[r2SCAN] TlZnMoO4(OH) (Pnma): cell volume V (Z = 4) = 492.5 Å³
[r2SCAN+rVV10] La₂GaAlBr₂ (#156): unit cell volume (6 atoms) = 177.7 Å³, volume per atom = 29.61 Å³
[r2SCAN] Rb (Im-3m): unit cell volume (2 atoms) = 189.8 Å³
[Stillinger-Weber (force field)] Cd₆S₃Se₂Te (#156): unit cell volume (Z = 1) = 325.7 Å³